Simulation summary

Formula & Symmetry & Functional & Shortest distance from Br to its first shell of neighbours [Å] & Longest distance from Br to its first shell of neighbours [Å] \\
\hline
CsLiSnBr4Cl2 & C2 & hybrid DFT (HSE06) & 2.608 & 2.827 \\